{"compound": "In3PTe3", "space_group": "Pmn21", "system": "(011) surface", "method": "r²SCAN+rVV10", "specific surface energy [J m-2]": 0.54}
{"compound": "MgInAlTe4", "space_group": "I-4", "system": "(100) surface", "method": "r²SCAN+rVV10", "specific surface energy [J m-2]": 0.56}
{"compound": "(10-10) Fe₂Si surface", "space_group": "No. 189", "system": "22.2 Å thin film", "method": "r²SCAN+rVV10", "remark": "doubtful: it includes the strain energy of another functional's geometry", "specific surface energy [J m-2]": 2.56}
{"compound": "(10-12) Rb₃Se₂S surface", "space_group": "No. 189", "method": "DFT-r2SCAN", "specific surface energy [J m-2]": 0.26}